According to r2SCAN+rVV10 with HSE06 band edges, Bi₂In₄S₉(001) (P2₁/m) grown on La₂Zr₂O₇(110) (Fd3̄m) has a VBO (film − the substrate) of 1.78 eV and a CBO (film − the substrate) of -1.46 eV.